Computed values

According to r2SCAN with HSE06 band edges, the N_S defect in AuAsOS (P21, monoclinic) (site 2a: 0.22 0.2 0.81) (remark: further charges may be stable) has an unpaired-electron count n_unp at a net charge of 0 of 1 and an unpaired-electron count n_unp at a net charge of -1 of 0.00. At the r2SCAN+D3(BJ) level, Zr substituting for La in Ba2LaRuO6 (P-1) (1 in 4) (remark: not the ground state) shows a cell spin magnetic moment of 11 μ_B and a maximum site-projected spin moment of 1.723 μ_B. According to GGA-PBEsol, BaSnZr2O6 (Amm2) has a volumetric mass density of 6.103 g/cm3, a mean distance to the closest neighbouring atom of 2.130 angstrom, a cell length a of 8.282 angstrom, a b-axis length of 5.879 angstrom, a unit-cell parameter c of 5.974 angstrom and an average Sn-site bond length (first coordination sphere) of 2.150 angstrom. According to r2SCAN+rVV10, ZrNiBi (Cmcm, orthorhombic) has a DOS at EF with SOC of 0.53 per eV per atom. At the r²SCAN level, ordered Mg0.5Zn0.5S (Cm, monoclinic) shows a specific heat at constant volume at 298 K of 0.576 J g⁻¹ K⁻¹. At the r2SCAN+rVV10 with HSE06 band edges level, Pnma GdAlO3 (001) on top of Pnma NdGaO3 (100) (remark: 4f levels left out) shows a ΔEv (GdAlO3 relative to NdGaO3) of 0.185 eV and a ΔEc (GdAlO3 relative to NdGaO3) of 1.35 eV. At the r²SCAN level, Nb6ZnSn (Cmmm, orthorhombic) shows a shear modulus G of 57.5 GPa, a Young modulus of 155 GPa, a Poisson's ratio of 0.35, a volumetric mass density of 8.63 g/cm3, an incompressibility K of 168 GPa and a universal anisotropy index A^U of 2.3. According to r2SCAN+U, CdNiPuO6 (C2/c, monoclinic) has a me* of 9.50 m0. At the r²SCAN level, barium magnesium orthosilicate (P63, hexagonal) (remark: has imaginary modes) shows a lowest phonon frequency ω_min (imaginary shown as negative) of -24 cm^-1, a maximum phonon frequency of 997 cm^-1 and a highest longitudinal-optic mode frequency at the Brillouin zone centre of 997 cm^-1. At the r²SCAN level, Mn2HfSe4 (P4122, tetragonal) shows a volume per atom of 24.0 Å³ per atom. At the r²SCAN level, Ca2Pt5Be4 (Fmmm, orthorhombic) shows an E_f of -0.87 eV/atom. According to r²SCAN, Hg6SSe5 (P3m1, trigonal) (fixed Cd6SSe5 cell) has a mean distance to the closest neighbouring atom of 2.627 angstrom and an avg. NN distance at the Hg site (4 neighbors) of 2.639 angstrom.